According to r2SCAN+rVV10 shifted to the HSE06 gap, C2H4N8O2Rb2 (P21/c) has an absorption threshold for vertical transitions at α = 1 μm⁻¹ of 5.69 eV, a calculated offset of the absorption onset above the band gap of 0.36 eV, an absorption threshold for vertical transitions at α = 10 μm⁻¹ of 5.69 eV, an absorption coefficient at 589 nm from direct transitions of 0.00 per μm and a limiting efficiency of a 0.5-micrometre-thick solar cell based on the direct absorption spectrum of 0.0 %.
At the r2SCAN+U shifted to the HSE06 gap level, orthorhombic Cs<sub>6</sub>Ni<sub>5</sub>F<sub>16</sub> (Cmce, #64) shows an absorption threshold for vertical transitions at α = 1 μm⁻¹ of 6.27 eV, a calculated offset of the absorption onset above the band gap of 0.07 eV, an absorption threshold for vertical transitions at α = 10 μm⁻¹ of 8.00 eV, an absorption coefficient at 589 nm from direct transitions of 0.00 per μm and a limiting efficiency of a 0.5-micrometre-thick solar cell based on the direct absorption spectrum of 0.0 %.
At the r2SCAN+U shifted to the HSE06 gap level, monoclinic Zn<sub>3</sub>Al<sub>4</sub>Cr<sub>2</sub>O<sub>12</sub> (C2/m, #12) shows an absorption threshold for vertical transitions at α = 1 μm⁻¹ of 5.63 eV, a calculated offset of the absorption onset above the band gap of 0.45 eV, an absorption threshold for vertical transitions at α = 10 μm⁻¹ of 6.43 eV, an absorption coefficient at 589 nm from direct transitions of 0.00 per μm and a limiting efficiency of a 0.5-micrometre-thick solar cell based on the direct absorption spectrum of 0.0 %.
At the r2SCAN shifted to the HSE06 gap level, monoclinic BaSi(PO<sub>4</sub>)<sub>2</sub> (C2/m, #12) shows an absorption threshold for vertical transitions at α = 1 μm⁻¹ of 8.07 eV, a calculated offset of the absorption onset above the band gap of 0.68 eV, an absorption threshold for vertical transitions at α = 10 μm⁻¹ of 9.14 eV, an absorption coefficient at 589 nm from direct transitions of 0.00 per μm and a limiting efficiency of a 0.5-micrometre-thick solar cell based on the direct absorption spectrum of 0.0 %.